Simulation summary

r²SCAN run on cubic NbRhPb (F-43m, no. 216) finished: cell volume (Z = 4) = 244.5 Å³
HSE run on AgCr2BiF8 (I422) finished: cell volume (24 atoms) = 344.5 Å³
HSE06+D3 run on chalcopyrite magnesium germanium phosphide finished: cell volume (Z = 4) = 339.4 Å³
SCAN+rVV10 run on tetragonal MgZnGa (I4mm, no. 107) finished: cell volume (Z = 2) = 102.9 Å³, volume per atom = 17.16 Å³
GGA-PBEsol run on WMoNi2 (P4/mmm) finished: cell volume = 51.48 Å³, number of atoms in the cell = 4
HSE run on 2H-SnS2 (P-3m1) finished: cell volume (Z = 1) = 78.93 Å³, volume per atom = 26.31 Å³
PET-OMAD-S (machine-learned potential) run on Pb2SnS2Te (P-3m1) finished: cell volume (6 atoms) = 164.1 Å³, volume per atom = 27.34 Å³
MACE-MPA-0 (machine-learned potential) run on cubic Ca2HfZrO6 (Fm-3m, no. 225) finished: cell volume = 564.3 Å³, number of atoms in the cell = 40
r²SCAN run on cubic Si3As4 (Fd-3m, no. 227) finished: cell volume (56 atoms) = 1110 Å³
GGA-PBEsol run on orthorhombic Hg5ZnSe5Te (Pmm2, no. 25) finished: cell volume = 345.2 Å³, number of atoms in the cell = 12
GGA-PBEsol run on Ca2NH (Fd-3m) finished: cell volume (64 atoms) = 993.3 Å³, volume per atom = 15.52 Å³
GGA-PBEsol run on orthorhombic SrNiSe2 (Cmcm, no. 63) finished: cell volume (16 atoms) = 376.6 Å³
r2SCAN+U run on CuV2O6 (C2) finished: cell volume = 559.1 Å³, number of atoms in the cell = 36
GGA-PBE run on Ni2GeSi (P21/m) finished: cell volume = 103.9 Å³, number of atoms in the cell = 8
r²SCAN run on tetragonal YTiIr2Al (I-4m2, no. 119) finished: cell volume (Z = 2) = 184.2 Å³
HSE run on orthorhombic Al5Sn (Cmmm, no. 65) finished: cell volume (Z = 2) = 217.7 Å³, volume per atom = 18.15 Å³
GGA-PBE run on orthorhombic AuAg (Imma, no. 74) finished: cell volume = 285.3 Å³, number of atoms in the cell = 16
MACE-MPA-0 (machine-learned potential) run on hexagonal Li5Si (P-62m, no. 189) finished: cell volume = 95.88 Å³, number of atoms in the cell = 6
r²SCAN run on tetragonal InHfSb (P4/nmm, no. 129) finished: cell volume = 144.8 Å³, number of atoms in the cell = 6
r²SCAN run on wurtzite indium antimonide (P63mc, no. 186) finished: cell volume (4 atoms) = 141.1 Å³, volume per atom = 35.26 Å³
r2SCAN+SOC run on Zr4PdAg (Cmmm) finished: cell volume = 247.8 Å³, number of formula units Z = 2
r2SCAN+rVV10 run on Ta2NbBi (I4/mmm) finished: cell volume = 347.7 Å³, number of formula units Z = 4
r²SCAN run on B2AsP (I-42d) finished: cell volume = 202.1 Å³, number of formula units Z = 4
GGA-PBEsol run on rhombohedral CuSnF6 (R-3, no. 148) finished: cell volume (hexagonal axes, 24 atoms) = 321.7 Å³